HSE06 + spin-orbit coupling run on MgZnSnSe4 (space group I-4, tetragonal), free holes finished: maximum PF/τ at room temperature with a Seebeck coefficient of at least 100 μV/K in magnitude = 8.3 ×10¹⁰ W/(m K² s)
HSE06 + spin-orbit coupling run on cubic CaTa2O6, free holes finished: (PF/τ)_max (300 K) = 19 ×10¹⁰ W/(m K² s), (PF/τ)_max (600 K) = 31 ×10¹⁰ W/(m K² s), (PF/τ)_max (900 K) = 34 ×10¹⁰ W/(m K² s)
HSE06 + spin-orbit coupling run on AgBiO2 (space group P2_1/m, monoclinic), mobile electrons finished: maximum PF/τ at room temperature with a Seebeck coefficient of at least 100 μV/K in magnitude = 2.9 ×10¹⁰ W/(m K² s), maximum PF/τ at 600 K with a Seebeck coefficient of at least 100 μV/K in magnitude = 7.9 ×10¹⁰ W/(m K² s), maximum PF/τ at 900 K with a Seebeck coefficient of at least 100 μV/K in magnitude = 19 ×10¹⁰ W/(m K² s)
HSE06 + spin-orbit coupling run on Cs2CO3 (space group Pnma, orthorhombic), free holes (remark: The holes are so heavy that they may hop rather than move in bands, which the calculation assumes) finished: (PF/τ)_max (300 K) = 4.9 ×10¹⁰ W/(m K² s), (PF/τ)_max (600 K) = 3.7 ×10¹⁰ W/(m K² s), (PF/τ)_max (900 K) = 2.7 ×10¹⁰ W/(m K² s)
HSE06 + spin-orbit coupling run on Hg2Cd2ZnTe5 (space group I-4m2, tetragonal), free holes finished: (PF/τ)_max (300 K) = 4.3 ×10¹⁰ W/(m K² s), (PF/τ)_max (600 K) = 11 ×10¹⁰ W/(m K² s), (PF/τ)_max (900 K) = 20 ×10¹⁰ W/(m K² s)
r²SCAN + spin-orbit coupling run on wurtzite InP (space group P63mc), electrons finished: (PF/τ)_max (300 K) = 1.8 ×10¹⁰ W/(m K² s), (PF/τ)_max (600 K) = 8.1 ×10¹⁰ W/(m K² s), (PF/τ)_max (900 K) = 26 ×10¹⁰ W/(m K² s)
r²SCAN + spin-orbit coupling run on ScIrGe (space group Pnma, orthorhombic), mobile electrons (remark: The undoped crystal's own electrons and holes change the coefficient by 10 μV/K or more up to 10²¹ per cm³ at 300 K, up to 10²¹ at 600 K and up to 10²¹ at 900 K, and the second set's often at heavier doping and lower temperature too. Those values hang on the overlap, and on giving electrons and holes the same relaxation time. HSE06 gives these bands no gap) finished: (PF/τ)_max (300 K) = 0.36 ×10¹⁰ W/(m K² s), (PF/τ)_max (600 K) = 1.9 ×10¹⁰ W/(m K² s), (PF/τ)_max (900 K) = 3.0 ×10¹⁰ W/(m K² s)
r²SCAN + spin-orbit coupling run on BaZnTiSe4 (space group P4/nbm, tetragonal), mobile electrons finished: (PF/τ)_max (300 K) = 13 ×10¹⁰ W/(m K² s), (PF/τ)_max (600 K) = 28 ×10¹⁰ W/(m K² s), (PF/τ)_max (900 K) = 36 ×10¹⁰ W/(m K² s)
r²SCAN + spin-orbit coupling run on CaAl2Ge2 (space group P-3m1, trigonal), mobile electrons (remark: The undoped crystal's own electrons and holes change the coefficient by 10 μV/K or more up to 10²⁰ per cm³ at 300 K, up to 10²⁰ at 600 K and up to 10²⁰ at 900 K, and the second set's often at heavier doping and lower temperature too. Those values hang on the overlap, and on giving electrons and holes the same relaxation time. r2SCAN can close a real gap. HSE06 gives these bands no gap) finished: maximum PF/τ at 900 K with a Seebeck coefficient of at least 100 μV/K in magnitude = 61 ×10¹⁰ W/(m K² s)
r²SCAN + spin-orbit coupling run on SrBi2O4 (space group C2/m, monoclinic), free holes finished: (PF/τ)_max (300 K) = 16 ×10¹⁰ W/(m K² s), (PF/τ)_max (600 K) = 22 ×10¹⁰ W/(m K² s), (PF/τ)_max (900 K) = 22 ×10¹⁰ W/(m K² s)
HSE06 + spin-orbit coupling run on Cs2Hg3S4 (space group Ibam, orthorhombic), free holes (remark: The holes are so heavy that they may hop rather than move in bands, which the calculation assumes) finished: (PF/τ)_max (600 K) = 16 ×10¹⁰ W/(m K² s), (PF/τ)_max (900 K) = 20 ×10¹⁰ W/(m K² s)
HSE06 + spin-orbit coupling run on InS (space group R-3m), electrons finished: (PF/τ)_max (300 K) = 1.7 ×10¹⁰ W/(m K² s), (PF/τ)_max (600 K) = 6.0 ×10¹⁰ W/(m K² s), (PF/τ)_max (900 K) = 18 ×10¹⁰ W/(m K² s)